Simulation summary

1. Sr2SnRuO6 (C2/m): SCAN (remark: doubtful: the run may have ended in a false, metastable or unconverged electronic or spin state) total magnetic moment per formula unit 0.00 μB